Calculated properties

CsRb2CaF5 (Immm) by r2SCAN meta-GGA -> electron effective mass along the c axis 0.55 m₀, m_e* along a 0.57 m₀, electron effective mass along the b axis 0.57 m₀
C24H14N2 (P21) by r2SCAN+rVV10 -> E_hull 302 meV atom⁻¹, E_coh per atom 5.52 eV atom⁻¹, crystallographic density D_x 1.35 g/cc
monoclinic Cr2PaNpO8 (C2) by r2SCAN+U -> nearest-neighbour bond length d(Cr–O) 1.86 Å, nearest-neighbour bond length d(Pa–O) 2.13 Å, nearest-neighbour bond length d(Np–O) 2.22 Å
Co2NiRhAl4 (R-3m) by r2SCAN meta-GGA -> elastic constant C11 340 GPa, elastic constant C12 103 GPa, elastic constant C13 84.4 GPa, elastic constant C33 364 GPa, elastic constant C44 97.8 GPa, elastic constant C14 -28.8 GPa
monoclinic BaAgF4 (C2/c) by r2SCAN meta-GGA -> elastic constant C44 36.7 GPa, elastic constant C55 17.8 GPa, elastic constant C66 10.8 GPa, elastic constant C15 -1.3 GPa, elastic constant C25 4.4 GPa, elastic constant C35 -14.6 GPa
RbNaBeI4 (P21/m) by r2SCAN+rVV10 -> 4p orbital population per Rb atom (occupied states) 6.0, mean energy of the filled rubidium 4p states measured from the valence band edge -10.20 eV, 5p orbital population per I atom (occupied states) 5.4, mean energy of the filled iodine 5p states measured from the valence band edge -1.41 eV
antifluorite potassium hexachloroplatinate(IV), native Pt interstitial, equilibrated with the crystal's decomposition phases by r2SCAN+rVV10 with HSE06 band edges (remark: further charges may be stable) -> formation energy in the +4 charge state with the Fermi level at the valence band maximum -2.29 eV, formation energy in the +3 charge state with the Fermi level at the valence band maximum -1.75 eV, formation energy in the +2 charge state with the Fermi level at the valence band maximum -1.37 eV, formation energy in the +1 charge state with the Fermi level at the valence band maximum 0.16 eV, formation energy in the 0 charge state with the Fermi level at the valence band maximum 2.12 eV, formation energy in the -1 charge state with the Fermi level at the valence band maximum 4.49 eV
monoclinic lithium triniobate (P2_1/c) by r2SCAN meta-GGA -> electron effective mass m_n* (density of states) 5.9 m₀, electron effective density of states (Nc) at 300 K 3.6e+20 cm⁻³, energy separation to the next conduction band 0.00 eV, hole effective mass m_h* 4.9 m₀, hole density-of-states effective mass 5.6 m₀, effective density of states in the valence band at 300 K 3.3e+20 cm⁻³
orthorhombic Y4Sb3Se (Cmmm) by r2SCAN+rVV10 (remark: 100% if the elements aren't told apart) -> dominant facet family's share of the equilibrium crystal shape (ECS) area 68 %
Sr2YMg (P4mm) by r2SCAN meta-GGA -> net magnetization 0.32 μB/atom
cubic K2Sn2Se3 (I2_13), (1 0 0) slab by r2SCAN meta-GGA (remark: perhaps lowered by a distortion) -> surface energy σ 0.30 J m⁻²
hexagonal Mg15Sb (P-6m2) by r2SCAN meta-GGA -> d_NN(Mg–Mg) 3.15 Å, nearest-neighbour bond length d(Mg–Sb) 3.18 Å
tetragonal TiAg2Ga (P4/mmm) by TM -> average DOS within approximately ±0.4 eV of the Fermi level 0.618 states/eV per atom, spin polarization P close to the Fermi level 3.07 %, highest spin moment of any atom 0.733 μ_B
WTeSe3I (P-1) by r2SCAN+rVV10 -> main component V_zz of the EFG tensor at W 7.63 ×10²¹ V/m², tungsten electric field gradient (EFG) asymmetry parameter 0.84, main component V_zz of the EFG tensor at Te 54.8 ×10²¹ V/m², tellurium electric field gradient (EFG) asymmetry parameter 0.22, main component V_zz of the EFG tensor at I -30.6 ×10²¹ V/m², iodine electric field gradient (EFG) asymmetry parameter 0.41
MgMnSc2O6 (R-3) by r2SCAN+U -> Curie point 8.2 K, magnetic ordering temperature in the mean-field approximation 12 K, θ_CW 12 K, magnon band width 4.3 meV, spin-wave stiffness coefficient 6.8 meV Å², exchange stiffness constant 0.08 pJ/m
tetragonal perovskite BTO by WC (remark: doubtful: it includes the strain energy of another functional's geometry) -> formation enthalpy -3.24 eV atom⁻¹ [experimental value: formation enthalpy = -1659.8 kJ/mol, or -3.4405 eV/atom (298 K)]
rhombohedral strontium cyanate (R3c), (11-20) slab, outermost layer O, subsurface O and Sr, from the bulk band edges by r2SCAN meta-GGA -> surface electron affinity χ 1.14 eV
orthorhombic Mg2RuIrZn2 (Amm2), superlattice period 1 + 1 by MGGAC -> net magnetization 0.13 μB/atom
monoclinic Cs5H3Br2 (C2/m) by HSE06 hybrid DFT -> computed direct band gap 3.87 eV, computed E_g (with SOC) 3.83 eV
tetragonal BaTiO3(110) with an orthorhombic Ca2SnO4(101) overlayer by r2SCAN+rVV10 with HSE06 band edges -> valence band step from BaTiO3 to Ca2SnO4 0.146 eV, conduction band step from BaTiO3 to Ca2SnO4 1.34 eV
orthorhombic Sc2Ir2Zn (Immm) by r2SCAN meta-GGA -> size of the Zn NMR quadrupolar coupling C_Q 34.4 MHz, highest ν_NQR(Zn) 9.82 MHz
K2H7P3O9 (P-1) by r2SCAN meta-GGA -> elastic constant C24 -1.2 GPa, elastic constant C25 -4.6 GPa, elastic constant C26 2.8 GPa, elastic constant C34 -0.5 GPa, elastic constant C35 -4.9 GPa, elastic constant C36 1.0 GPa
Sr2SeS (R-3m), electrons by r2SCAN + SOC -> highest power factor normalised by the relaxation time at 300 K 10 ×10¹⁰ W/(m K² s), highest power factor normalised by the relaxation time at 600 K 29 ×10¹⁰ W/(m K² s), highest power factor normalised by the relaxation time at 900 K 52 ×10¹⁰ W/(m K² s)
beta-magnesium sulfate, holes in the valence band by HSE06 + SOC -> thermopower at 300 K for a doping level of 1e+18 cm⁻³ 692 μV/K, thermopower at 300 K for a doping level of 1e+19 cm⁻³ 494 μV/K, thermopower at 300 K for a doping level of 1e+20 cm⁻³ 298 μV/K, thermopower at 300 K for a doping level of 1e+21 cm⁻³ 119 μV/K
cubic ZrPtGe (F-43m) by r2SCAN meta-GGA -> K/G 2.36, longitudinal sound velocity 4.92 km/s, transverse speed of sound 2.56 km/s, average sound speed v_avg 2.87 km/s, Debye temperature (Θ_D) 317 K, minimum lattice thermal conductivity κ_min 0.77 W/(m K)
Mg2MnSc2S6 (C2/m) by r2SCAN meta-GGA -> average phonon frequency of the Mg atoms 213 1/cm, average phonon frequency of the Mn atoms 127 1/cm, average phonon frequency of the Sc atoms 207 1/cm, average phonon frequency of the S atoms 235 1/cm
monoclinic In3AlP2Sb2 (Cm) by DFT (PBEsol) -> ΔE vs. Fmm2 order -23.00 meV atom⁻¹
cubic K2LaPuO6 (Fm-3m) by r2SCAN meta-GGA -> splitting between the top valence band and the next same-spin band 0.00 eV
monoclinic As2SeS2 (P2_1/c), holes in the valence band by r2SCAN + SOC (remark: The undoped crystal's own electrons and holes change the coefficient by 10 μV/K or more up to 10¹⁸ per cm³ at 900 K, and the second set's often at heavier doping and lower temperature too. Those values hang on the gap, and on giving electrons and holes the same relaxation time. r2SCAN usually makes a gap too narrow. HSE06 gives these bands a gap of 1.80 eV) -> highest power factor normalised by the relaxation time at 300 K 11 ×10¹⁰ W/(m K² s), highest power factor normalised by the relaxation time at 600 K 22 ×10¹⁰ W/(m K² s), highest power factor normalised by the relaxation time at 900 K 30 ×10¹⁰ W/(m K² s)
MgZnS2 (Pna21) by AM05 -> computed direct band gap 2.867 eV
orthorhombic CoPt2Ni (Pmm2), neutral Pt-on-Ni antisite defect, supercell size: 32 atoms, reference: pure elements by PET-OMat-S (machine-learned potential) -> ΔE_f 0.07 eV
Ba5SrAg6 (Cmmm) by r2SCAN meta-GGA -> average volume per atom 33.2 Å³ per atom